Hf3MoRu2 (P4/mmm, No. 123) was studied in DFT-PBEsol, where its unit cell volume equals 101.4 Å³, its number of atoms in the cell equals 6 and its volume per atom equals 16.90 Å³.

Within DFT-PBEsol, Cs2PdAuO4 (Amm2, No. 38) is found to have a cell volume V (Z = 2) of 381.1 Å³.

La8CoNi3O17 (C2, No. 5) was studied in PBE+U, where its volume of the unit cell equals 770.8 Å³ and its number of formula units Z equals 2.

Within DFT-PBEsol, bismuth manganese trioxide (R3, No. 146) (remark: not the ground state) is found to have a cell volume (hexagonal axes, 30 atoms) of 356.2 Å³ and a volume per atom of 11.88 Å³.

LaNi3In2 (P-62m, No. 189) was studied in DFT-r2SCAN, where its unit cell volume (Z = 3) equals 324.7 Å³ and its volume per atom equals 18.04 Å³.

Within DFT-PBEsol, BaRhCl6 (R-3m) is found to have a cell volume (hexagonal axes, 24 atoms) of 578.1 Å³.

FrBa2Zn2F9 (R3m) was studied in DFT-r2SCAN, where its cell volume (hexagonal axes, Z = 3) equals 648.9 Å³.

Within DFT-r2SCAN, PdPt2Ni4 (C2/m, No. 12) is found to have a cell volume (Z = 2) of 178.9 Å³.

Within PET-OMAD-S (machine-learned potential), TiNbC2 (R-3m) is found to have a volume of the unit cell (hexagonal axes) of 125.4 Å³, a number of atoms in the cell of 12 and a volume per atom of 10.45 Å³.

Within DFT-PBEsol, Sr4Cu4Sc3AlN4 (I4mm, No. 107) is found to have a volume of the conventional unit cell of 595.3 Å³ and a number of formula units Z of 2.

Mo6RhAl (Pm-3, No. 200) was studied in DFT-HSE06, where its cell volume V (8 atoms) equals 119.3 Å³.

Within DFT-r2SCAN, Sr2Ag12Al5 (R-3m) is found to have a cell volume (hexagonal axes, 57 atoms) of 1096 Å³.

SnSi4Ge5 (R3m, No. 160) was studied in DFT (LDA), where its conventional cell volume (hexagonal axes) equals 676.4 Å³, its number of formula units Z equals 3 and its volume per atom equals 22.55 Å³.

Within r2SCAN+rVV10, CdSe2 (Pnnm) is found to have a unit cell volume of 150.6 Å³ and a number of atoms in the cell of 6.

zinc fluorozirconate (R-3, No. 148) was studied in DFT-r2SCAN, where its unit cell volume (hexagonal axes) equals 356.3 Å³ and its number of atoms in the cell equals 24.

Cs2PdBi2 (Cmcm, No. 63) was studied in DFT-HSE06, where its cell volume equals 847.6 Å³ and its number of atoms in the cell equals 20.